Computed values

Task: estimate the SevenNet-l3i5+D3(BJ) (machine-learned potential) result for tetragonal Ba2LaO3F in P4/nmm.
Answer: conventional cell volume 292.9 Å³ and number of atoms in the cell 14

Q: What does r2SCAN+U give for monoclinic Na2MnSiO4(CO3) in P21/m?
A: The conventional cell volume is 289.2 Å³, the number of atoms in the cell is 24 and the volume per atom is 12.05 Å³.

Q: What does r2SCAN+rVV10 give for rhombohedral Cs2Ga2I3Br3 in R3m?
A: The conventional cell volume (hexagonal axes) is 1278 Å³, the number of formula units Z is 3 and the volume per atom is 42.59 Å³.

Task: estimate the DFT (r2SCAN) result for tetragonal ErTiGe in P4/nmm.
Answer: conventional cell volume 122.9 Å³ and number of formula units Z 2

Q: What does DFT-PBEsol give for monoclinic Al3PAs2 in C2/m?
A: The conventional cell volume (12 atoms) is 208.1 Å³ and the volume per atom is 17.34 Å³.

Q: What does DFT (r2SCAN) give for spinel ZnFe2O4?
A: The conventional cell volume is 597.5 Å³, the number of atoms in the cell is 56 and the volume per atom is 10.67 Å³.

Q: What does MACE-MPA-0 (machine-learned potential) give for rhombohedral TaSiC2 in R3m?
A: The conventional cell volume (hexagonal axes, Z = 3) is 148.2 Å³.

Q: What does PET-MAD-S 1.6 (machine-learned potential) give for cubic Mg2CuAuF6 in Fm-3m?
A: The conventional cell volume (Z = 4) is 472.9 Å³.

Q: What does HISS give for orthorhombic Ag3AuCu2Sn2 in Amm2?
A: The conventional cell volume (16 atoms) is 280.3 Å³.

Task: estimate the MACE-MPA-0 (machine-learned potential) result for monoclinic SnGe4C in P21.
Answer: conventional cell volume (Z = 2) 243.7 Å³ and volume per atom 20.31 Å³

Task: estimate the DFT (r2SCAN) result for orthorhombic TiCo2B4 in Immm.
Answer: conventional cell volume 112.3 Å³, number of atoms in the cell 14 and volume per atom 8.020 Å³

Q: What does r2SCAN+D4 give for rhombohedral COTe in R3m?
A: The conventional cell volume (hexagonal axes) is 243.4 Å³ and the number of atoms in the cell is 9.